Calculated properties

1. Bi$_{7}$ScTi$_{6}$O$_{24}$ (space group No. 1): r2SCAN shifted to the HSE06 gap+SOC direct optical absorption onset E$_{onset}$ at 1 μm⁻¹ 3.98 eV, theoretical E$_{onset}$ − E$_{g}$ 0.49 eV, direct optical absorption onset E$_{onset}$ at 10 μm⁻¹ 4.31 eV, direct absorption coefficient at 589 nm 0.00 per μm, ideal solar cell efficiency for a 0.5 μm thick absorber with direct absorption only 0.1 %
2. I-42d MgGeP2(001) on Fd-3m Ge(110), fit 2: r2SCAN+rVV10 with HSE06 band edges valence band offset (film relative to the substrate) -1.18 eV, conduction band offset (film relative to the substrate) 0.234 eV
3. ordered Ta$_{1.5}$Nb$_{2.5}$Pt (space group No. 38), +2.4% shear strain between [010] and [100]: r2SCAN N(E) within ~0.2 eV of E$_{F}$ 1.034 states/eV per atom, strain energy 1.689 meV atom⁻¹, shearing stress 1.366 GPa
4. glassy 64.9TiO$_{2}$-21.6La$_{2}$O$_{3}$-13.5Nb$_{2}$O$_{5}$ (mol%): r2SCAN with HSE06's shift (remark: a learned potential made the glass) theoretical band gap energy by the Tauc method 4.288 eV, refractive index n at λ = 633 nm 2.197
5. film of LaZn$_{5}$(10$\bar{1}$0) [P6/mmm] on magnesium germanium phosphide (110) [I$\bar{4}$2d]: r2SCAN+rVV10 smallest cross-interface atomic separation 2.47 Å, interfacial dipole energy -1.21 eV
6. ordered Cd$_{0.5}$Zn$_{0.5}$Te (space group No. 33): mBJ hole effective mass (harmonic mean over directions) 0.376 m₀
7. Mn$_{2}$W$_{7}$ (space group No. 164): r2SCAN mass density 16.80 g/cm^3, average distance from each atom to its closest neighbor 2.680 Å, unit-cell edge length a 4.432 Å, unit-cell parameter c 8.116 Å, ⟨d⟩ from the Mn site to its 14 NNs 2.890 Å
8. TbH$_{2}$Br (space group No. 166): r2SCAN+rVV10 basal-plane hole effective mass 0.18 m₀
9. ScCo2In (space group Pmma): r2SCAN free-carrier plasma frequency 2.70 eV, v$_{F}$,rms 2.96 ×10⁵ m/s, ρλ 21.1 ×10⁻¹⁶ Ω m², smallest intraband plasma frequency 1.05 eV, largest principal value of ω$_{p}$ 3.71 eV, ρλ product along the best axis 12.4 ×10⁻¹⁶ Ω m²
10. Sc$_{3}$Te (space group No. 63): r2SCAN electron occupation of the 3d subshell per scandium atom 2.0, barycentre of the filled part of the Sc 3d band referenced to the Fermi energy -1.17 eV, electron occupation of the 5s subshell per tellurium atom 1.7, barycentre of the filled part of the Te 5s band referenced to the Fermi energy -12.81 eV, electron occupation of the 5p subshell per tellurium atom 4.5, barycentre of the filled part of the Te 5p band referenced to the Fermi energy -4.68 eV
11. monoclinic ZrO$_{2}$ (space group No. 14), Vac$_{O}$–N$_{O}$: r2SCAN (remark: the host may rearrange around N_O–v_O(+7); N_O–v_O(+7) may not be converged; N_O–v_O(+6) may not be converged) (6+/7+) defect level above the top of the valence band -0.12 eV
12. AgOCN (space group No. 11), negative charge carriers (e⁻): r2SCAN+SOC peak relaxation-time-normalized power factor at 300 K with S at least 100 μV K⁻¹ in absolute value 8.7 ×10¹⁰ W/(m K² s)
13. Ti$_{3}$Co (space group No. 71), +3% shear strain between [100] and [001]: PBEsol lowest Γ-point phonon frequency excluding acoustic modes (imaginary reported as negative) 145.1 cm-1
14. C15 ZrZn$_{2}$ (space group No. 227): r2SCAN stiffness coefficient c$_{11}$ 206 GPa, stiffness coefficient c$_{12}$ 66.8 GPa, stiffness coefficient c$_{44}$ 75.2 GPa
15. Cu$_{2}$Zn$_{0.5}$Fe$_{0.5}$SiS$_{4}$ (space group No. 31), random substitutional alloy: HSE06 theoretical band gap 2.41 eV
16. Sr$_{2}$SiGeO$_{6}$ (space group No. 51), 2 + 2 superlattice: HSE06 strong optical absorption onset E$_{onset}$ at 10 μm⁻¹ 6.723 eV, reflectance at 589 nm 9.973 %, n at 589 nm 1.923, optical constant k at λ = 589 nm 0.000, n at 193 nm 2.070, optical constant k at λ = 193 nm 0.132
17. ScPd$_{2}$ (space group No. 62): r2SCAN absorptive part of the interband relative permittivity at 0.5 eV 46, absorptive part of the interband relative permittivity at 0.75 eV 35, absorptive part of the interband relative permittivity at 1 eV 21, absorptive part of the interband relative permittivity at 1.25 eV 25, absorptive part of the interband relative permittivity at 1.5 eV 23, absorptive part of the interband relative permittivity at 2 eV 17
18. Sc6IrCu5 (space group Cmmm): r2SCAN absorptive part of the interband relative permittivity at 0.5 eV 80, absorptive part of the interband relative permittivity at 0.75 eV 29, absorptive part of the interband relative permittivity at 1 eV 14, absorptive part of the interband relative permittivity at 1.25 eV 8.1, absorptive part of the interband relative permittivity at 1.5 eV 8.8, absorptive part of the interband relative permittivity at 2 eV 8.7
19. MgMn$_{5}$Se$_{6}$ (space group No. 12): r2SCAN √⟨u²⟩ per Cartesian component for Mg at 298 K 0.109 Å, √⟨u²⟩ per Cartesian component for Mn at 298 K 0.113 Å, √⟨u²⟩ per Cartesian component for Se at 298 K 0.092 Å
20. TaMo$_{7}$ (space group No. 166), (10$\bar{1}$0) facet, 6.4 Å film: r2SCAN E$_{vac}$ − E$_{F}$ 4.02 eV
21. SrAu$_{2}$GaSn (space group No. 119): r2SCAN absorptive part of the interband relative permittivity at 3 eV 8.0, absorptive part of the interband relative permittivity at 5 eV 5.5
22. Li$_{3}$AsO$_{4}$·8H$_{2}$O (space group No. 1): r2SCAN+rVV10 energy above the hull (EAH) 0.0 meV atom⁻¹, cohesive energy 3.81 eV per atom, mass density 1.86 g/cm^3
23. Sc3Hf2N4 (space group C2/m): r2SCAN electron occupation of the 3d subshell per scandium atom 1.6, barycentre of the filled part of the Sc 3d band referenced to the Fermi energy -3.25 eV, electron occupation of the 5d subshell per hafnium atom 2.5, barycentre of the filled part of the Hf 5d band referenced to the Fermi energy -3.31 eV, electron occupation of the 2p subshell per nitrogen atom 4.2, barycentre of the filled part of the N 2p band referenced to the Fermi energy -4.58 eV
24. gamma-Ti$_{3}$O$_{5}$: GFN1-xTB (tight binding) N(E) within ~0.4 eV of E$_{F}$ 1.382 states/eV per atom
25. SrCa3Cd2O6 (space group C2): r2SCAN volume per atom 14.0 Å³ per atom
26. Rb$_{3}$CsAg$_{2}$Bi$_{2}$ (space group No. 6): DSH theoretical band gap 1.48 eV
27. Ba$_{2}$Ge$_{2}$Si (space group No. 12): r2SCAN absorptive part of the interband relative permittivity at 3 eV 11, absorptive part of the interband relative permittivity at 5 eV 7.0
28. Ta$_{13}$W$_{3}$ (space group No. 38): r2SCAN absorptive part of the interband relative permittivity at 0.5 eV 60, absorptive part of the interband relative permittivity at 0.75 eV 20, absorptive part of the interband relative permittivity at 1 eV 9.7, absorptive part of the interband relative permittivity at 1.25 eV 8.4, absorptive part of the interband relative permittivity at 1.5 eV 8.9, absorptive part of the interband relative permittivity at 2 eV 12
29. beta-AgVO3 (space group Cm), V vacancy, site 2a at 0.87 0 0.3, in equilibrium with the phases into which the crystal would decompose: r2SCAN with HSE06 band edges (remark: further charges may be stable) formation energy ΔE$_{f}$ with the Fermi level at the center of the bandgap 3.76 eV
30. PbZrO3 (space group Pbam): r2SCAN electron occupation of the 2p subshell per oxygen atom 4.9, VBM-referenced center of mass of the occupied O 2p partial DOS -2.31 eV
31. BaInAl$_{2}$Ge (space group No. 44): HSEsol volume per atom 24.1 Å³ per atom
32. Ba2PdAuP2 (space group P-6m2), at 4 GPa: rev-vdW-DF2 volume per atom 24.0 Å³ per atom